Computed values

## L11 NiCu
MACE-MPA-0 (machine-learned potential) results
volume of the conventional unit cell (hexagonal axes, 6 atoms): 68.20 Å³
volume per atom: 11.37 Å³

## Pb<sub>2</sub>CoNpO<sub>8</sub> (Cmmm, No. 65)
r2SCAN+U results
unit cell volume (24 atoms): 324.5 Å³
volume per atom: 13.52 Å³

## BaAu2Bi2 (P4/nmm)
r2SCAN+rVV10 results
cell volume (Z = 2): 285.7 Å³

## MnFe6Ni7 (P4/mmm)
PBEsol results
volume of the conventional unit cell: 149.7 Å³
number of atoms in the cell: 14

## ScCo<sub>4</sub>Si<sub>2</sub> (P4<sub>2</sub>/mnm, No. 136)
r²SCAN results
unit cell volume (14 atoms): 176.1 Å³

## NaGaGe<sub>2</sub>O<sub>6</sub> (C2/c, No. 15)
HSE06 results
unit-cell volume: 461.6 Å³
number of formula units Z: 4
volume per atom: 11.54 Å³

## CsI3Tl (Cmcm, no. 63)
r2SCAN+rVV10 results
volume of the unit cell (20 atoms): 867.0 Å³
volume per atom: 43.35 Å³

## Pd<sub>3</sub>Ag<sub>2</sub>Sn (P2/m, No. 10)
PBEsol results
unit cell volume: 96.37 Å³
number of atoms in the cell: 6

## Si2CO6 (C2)
MACE-MPA-0 (machine-learned potential) results
unit cell volume: 193.0 Å³
number of formula units Z: 2

## MgCoSb (F-43m)
HISS results
cell volume V (Z = 4): 210.4 Å³

## Rh2CuGa (Fm-3m)
r²SCAN results
cell volume: 209.2 Å³
number of formula units Z: 4

## Rb2WClI4Br (I4mm)
r²SCAN results
volume of the conventional unit cell: 684.5 Å³
number of atoms in the cell: 18

## PdPaF6 (P-1)
r2SCAN+rVV10 results
cell volume (8 atoms): 117.4 Å³
volume per atom: 14.68 Å³

## SrPt2Si (P6222)
r²SCAN results
cell volume V (12 atoms): 243.2 Å³

## Nb<sub>3</sub>Ag (P4/nmm, No. 129)
r²SCAN results
cell volume: 142.8 Å³
number of atoms in the cell: 8

## marcasite iron disulphide
r²SCAN results
unit cell volume (Z = 2): 80.88 Å³